Simulation summary

Compound & Space group & Case & measured & Theory & Result \\
\hline
InAlSe2 & C2/c & - & - & PBEsol & isotropic shear modulus μ (Hill approximation) 13.33 GPa; modulus of elasticity (Hill average) 33.32 GPa; Poisson's ratio (Hill) 0.250; polycrystalline P-wave velocity 2.843 km/s; transverse elastic wave velocity in the polycrystal 1.641 km/s; Debye temperature (elastic) 185.2 K \\
orthorhombic La$_2$AgAl$_5$ & Cmcm & - & - & r2SCAN & mean Bader charge on lanthanum atoms 1.33 e; mean Bader charge on silver atoms -1.57 e; mean Bader charge on aluminum atoms -0.22 e \\
tetragonal BeSnSb$_2$ & I$\bar{4}$2d & - & - & LDA & atomic volume 26.6 Å3/atom \\
YScPdAg & P4mm & - & - & r2SCAN & minimum Sc–Pd interatomic distance 2.85 Å; minimum Sc–Ag interatomic distance 2.94 Å; minimum Y–Pd interatomic distance 3.06 Å \\
α-V2O5 & Pmmn & +3% biaxial strain in the (100) plane, other dimensions held & unstrained V2O5 (Pmmn): static permittivity 13.84 & PBEsol & static dielectric constant ε$_0$ 17.8 \\
tetragonal ordered CdSn$_{0.5}$Si$_{0.5}$As$_2$ & I$\bar{4}$ & tin antisite on the silicon site (SnSi), in the growth environment that most promotes this defect & - & r2SCAN+rVV10 with HSE06 band edges & formation energy ΔE$_f$ with the Fermi level at the center of the bandgap 0.14 eV \\
rhombohedral CdZn$_3$SnO$_6$ & R3m & - & - & BEEF-vdW & enthalpy of formation -1.35 eV atom⁻¹ \\
monoclinic La$_2$NiPt & P2$_1$/m & - & - & r2SCAN & plasma frequency ω$_p$ 4.65 eV; root mean square (RMS) electron velocity on the Fermi surface 5.12 ×10⁵ m/s; ρ$_{0λ}$ product 12.4 ×10⁻¹⁶ Ω m²; smallest intraband plasma frequency 3.87 eV; maximum plasma frequency 5.30 eV; ρ × λ (best axis) 9.59 ×10⁻¹⁶ Ω m² \\